Simulation summary

orthorhombic HfZrN2 (Pmmn, orthorhombic) by PBE => unit cell volume 95.29 Å³, number of formula units Z 2
orthorhombic RbPSe3 (Immm, orthorhombic) by optB88-vdW => unit cell volume (Z = 4) 622.7 Å³, volume per atom 31.14 Å³
monoclinic Ru2InSb5 (Pc, monoclinic) by r2SCAN+rVV10 => unit cell volume 1823 Å³, number of formula units Z 10
trigonal Ti10Sn6Si (P-31m, trigonal) by r2SCAN => unit cell volume 314.3 Å³, number of formula units Z 1
Ti2InC (P63/mmc) by MACE-MPA-0 (machine-learned potential) => unit cell volume 122.1 Å³, number of atoms in the cell 8, volume per atom 15.26 Å³
tetragonal Co4Pt5 (I4/mmm, tetragonal) by r2SCAN => unit cell volume 245.3 Å³, number of atoms in the cell 18
orthorhombic Zr3HfO8 (Amm2, orthorhombic) by SevenNet-l3i5 (machine-learned potential) => unit cell volume 279.2 Å³, number of formula units Z 2, volume per atom 11.63 Å³
TaNbRu2 (P4/mmm) by PET-OMAD-S (machine-learned potential) => unit cell volume (4 atoms) 62.23 Å³, volume per atom 15.56 Å³
MnZn2 (P-62m) by r2SCAN => unit cell volume (Z = 3) 127.3 Å³
rhombohedral BaNiCu2 (R3m, rhombohedral) by r2SCAN => unit cell volume (hexagonal axes) 246.2 Å³, number of formula units Z 3, volume per atom 20.51 Å³
monoclinic C4H12AuN2O6 (C2/c, monoclinic) by HSE06+D3(BJ) => unit cell volume 858.4 Å³, number of atoms in the cell 100, volume per atom 8.584 Å³
rhombohedral thallium antimony ditelluride (R3m, rhombohedral) by r2SCAN => unit cell volume (hexagonal axes, 12 atoms) 416.3 Å³, volume per atom 34.69 Å³
orthorhombic Pb3ZrSn2O9 (Amm2, orthorhombic) by PBEsol => unit cell volume (Z = 2) 421.1 Å³, volume per atom 14.04 Å³
monoclinic PdPtGeSi (Pm, monoclinic) by MACE-MPA-0 (machine-learned potential) => unit cell volume (Z = 2) 126.2 Å³, volume per atom 15.77 Å³
rutile lead(IV) oxide by r2SCANh => unit cell volume 83.16 Å³, number of atoms in the cell 6
tetragonal CaLa3In2 (P4/mmm, tetragonal) by PBEsol => unit cell volume 181.0 Å³, number of atoms in the cell 6
tetragonal Li4CaO (P4/nmm, tetragonal) by r2SCAN => unit cell volume (12 atoms) 221.4 Å³, volume per atom 18.45 Å³
Tl8TiO6 (R-3) by r2SCAN+rVV10 => unit cell volume (hexagonal axes, 45 atoms) 944.5 Å³, volume per atom 20.99 Å³
monoclinic In7GaS8 (Cm, monoclinic) by rev-vdW-DF2 => unit cell volume 826.3 Å³, number of formula units Z 2
rhombohedral SrBi2TiO6 (R3, rhombohedral) by r2SCAN => unit cell volume (hexagonal axes) 447.3 Å³, number of atoms in the cell 30
rhombohedral BaMg2(AsO4)2 (R-3, rhombohedral) by r2SCAN => unit cell volume (hexagonal axes, Z = 3) 507.8 Å³
orthorhombic Be3WN4 (Pnma, orthorhombic) by r2SCAN => unit cell volume 294.1 Å³, number of formula units Z 4
hunchunite (Au2Pb) by PET-OMat-S (machine-learned potential) => unit cell volume (Z = 8) 533.6 Å³
orthorhombic W4Ga (Cmme, orthorhombic) by r2SCAN => unit cell volume 318.0 Å³, number of atoms in the cell 20, volume per atom 15.90 Å³
tetragonal Y4CuIn3 (P4/mmm, tetragonal) by r2SCAN => unit cell volume 200.6 Å³, number of atoms in the cell 8
rhombohedral TiMnCoSn (R-3m, rhombohedral) by PBEsol => unit cell volume (hexagonal axes) 322.6 Å³, number of formula units Z 6, volume per atom 13.44 Å³
orthorhombic Ti4Si3Ge (Fmmm, orthorhombic) by PET-MAD-S 1.6 (machine-learned potential) => unit cell volume (32 atoms) 475.2 Å³
orthorhombic PdNiAuIn (Pmmm, orthorhombic) by AM05 => unit cell volume 61.20 Å³, number of atoms in the cell 4
Al2B2AsBi3 (C2) by HSE06 => unit cell volume (16 atoms) 375.1 Å³
Sc4AsS4 (I4/m) by SevenNet-0 (machine-learned potential) => unit cell volume 368.8 Å³, number of formula units Z 2
trigonal VMo2Se6 (P-31m, trigonal) by rVV10 => unit cell volume (9 atoms) 189.6 Å³
Mo2SSe3 (P2/m) by PBE+D3(BJ) => unit cell volume 228.9 Å³, number of formula units Z 2, volume per atom 19.07 Å³